crystal & space group & theory & remark & result \\
\hline
Te$_{7}$Se$_{2}$ & P2/c & r²SCAN & - & shear modulus of elasticity 7 GPa; Young's modulus 16 GPa \\
YCuOTe & P4/nmm & HSE06 & - & mean atomic volume 18.7 Å³/atom \\
BaAuGa$_{2}$Sn & I4mm & r²SCAN & - & unscreened free-electron (Drude) plasma energy 4.80 eV; smallest principal Drude plasma energy ħω_p 3.53 eV; lowest volume plasmon energy E$_{p}$ 11.57 eV; LSPR quality factor −ε′/ε″ (λ = 633 nm) 0.01; solar energy absorption of an opaque layer 40 %; light transmittance τ$_{v}$ of a 10 nm layer 23 % \\
Cu$_{2}$Au$_{3}$Ga$_{2}$ & C2/m & r²SCAN & - & L* (CIELAB colour) 88; a* 0.00; CIE 1976 b* coordinate 10; chroma C* 10 \\
P4$_{1}$2$_{1}$2 TeO$_{2}$(101) covered by Imm2 Cu$_{2}$SnTe$_{3}$(010) & - & r²SCAN+rVV10 with HSE06 band edges & this method failed a lab check: a barrier's change between two metals on one substrate & Φ$_{Bn}$ 1.34 eV; Φ$_{Bp}$ 2.78 eV \\
Sr2MgNi2 & Immm & r²SCAN & - & 400–700 nm absorption cross section per volume of a sphere in water in the small-particle limit 20 μm²/μm³; 700–1350 nm absorption cross section per volume of a sphere in water in the small-particle limit 7.0 μm²/μm³ \\
ScInCdSe3 & Cmcm & PBEsol & doubtful & reciprocal of the direction-averaged inverse hole effective mass 0.425 m_e \\
La$_{2}$FeN$_{2}$ & I4/mmm & r²SCAN & - & lanthanum 5d density of states at the Fermi energy per eV per lanthanum atom 0.29; lanthanum 4f density of states at the Fermi energy per eV per lanthanum atom 0.044; iron 3d density of states at the Fermi energy per eV per iron atom 0.21; nitrogen 2p density of states at the Fermi energy per eV per nitrogen atom 0.041 \\